DFT results

At the r²SCAN+rVV10 level, Rb4HfS4 (#121) shows a volumetric mass density of 2.81 g/cc and a cohesive energy (E_coh) of 3.95 eV/atom.
At the r²SCANh level, GaTaO4 (gallium tantalate) (#12) shows a net spin moment of 0.00 Bohr magnetons per atom.
At the r²SCAN+rVV10 level, BiIr2SbS2 (P21) shows a rigidity modulus of 91 GPa and a Young's modulus (Y) of 226 GPa.
At the SevenNet-0 (machine-learned potential) level, L10 PdHg shows a bulk elastic modulus of 110 GPa.